Calculated properties

Calculations on cubic intermetallic HoPt2 [Fd-3m] with r²SCAN yield a unit cell volume of 441.4 Å³, a number of atoms in the cell of 24 and a volume per atom of 18.39 Å³.

Calculations on tetragonal sodium barium sulfide (Na2BaS2) [I4/mmm] with WC yield a unit-cell volume (Z = 2) of 241.7 Å³.

With GGA-PBEsol, we obtain for tetragonal Li2SiTe4Zn [I-42m] a unit cell volume of 452.2 Å³, a number of formula units Z of 2 and a volume per atom of 28.26 Å³.

With PET-OMat-S (machine-learned potential), we obtain for trigonal molybdenum nickel phosphide (MoNiP2) [P-3m1] a conventional cell volume of 54.17 Å³ and a number of atoms in the cell of 4.